At the AMSET without the carriers' screening of phonons (r2SCAN's bands fitted to HSE06's, with spin-orbit coupling) level, wurtzite CdSe shows a ratio of POP to total scattering rate for holes in the pristine crystal at T = 600 K of 96 %, a ratio of the maximum p-type power factor along the best axis to the worst-axis power factor at the same carrier concentration (AMSET, 600 K) of 1.0, a p-type PF_max (AMSET, best axis, 600 K) of 8.7 μW/(cm K²), an AMSET electrical conductivity at 600 K for a hole concentration of 10¹⁹ cm⁻³ of 14 S/cm and a hole mobility at p = 10¹⁹ cm⁻³ and 600 K (AMSET) of 9 cm²/Vs.